Computed values

When HfMn3P2 in C2/m is calculated with DFT (r2SCAN), the number of electrons in occupied 5d states per Hf atom is 3.2, the occupied Hf 5d band center relative to the Fermi level is -3.14 eV, the number of electrons in occupied 3d states per Mn atom is 5.9, the occupied Mn 3d band center relative to the Fermi level is -2.46 eV, the number of electrons in occupied 3p states per P atom is 3.8 and the occupied P 3p band center relative to the Fermi level is -5.25 eV.

We ran r2SCAN+U+rVV10 on K2MnGeBr6 in R-3 and found that its distance to the convex hull is 42 meV/atom and its mass density is 3.76 g/cm3.

We ran r2SCAN+rVV10 on Rb2CaYbSb2 in P-4m2 and found that its density-of-states mass of conduction electrons is 1.3 mₑ, its electron effective density of states (Nc) at room temperature is 3.9e+19 per cm³, its ΔE to next CB is 0.00 eV and its energy separation between the two highest valence bands is 0.00 eV.

We ran DFT (r2SCAN) on RbY(SO4)2 in P-3 and found that its energy separation between the two highest valence bands is 0.00 eV.

When K2LaCeS4 in P2/m is calculated with r2SCAN+rVV10 shifted to the HSE06 gap, the long-wavelength index of refraction is 1.99, the clamped-ion dielectric permittivity ε(∞) is 3.98, the refractive index at a wavelength of 589 nm is 2.05, the optical birefringence (λ → ∞) is 0.099, the optical birefringence at 589 nm is 0.114 and the ν_d is 25.

We ran r2SCAN with HSE06 band edges on K on Ba's site in BaPd(SO4)2 in C2/m (in the growth that favours it most) (remark: further charges may be stable) and found that its defect formation energy at the valence band maximum (q = 0) is 0.34 eV and its defect formation energy at the valence band maximum (q = -1) is 1.70 eV.

When MnPt2Al in Cmmm (+3% biaxial strain in the (010) plane, other dimensions held) is calculated with WC (remark: not the ground state), the calculated band gap is 0.00 eV.

We ran PET-OMat-S (machine-learned potential) on LuCuAl4Ge2 in R-3m and found that its wavenumber of the lowest-lying optical phonon at the Brillouin zone centre (negative if imaginary) is 61.60 cm-1.